| formula | symmetry | functional | unit-cell volume (hexagonal axes, Z = 3) [Å³] |
|---|---|---|---|
| Al7As3P3Sb | R3m | DFT-PBEsol | 949.2 |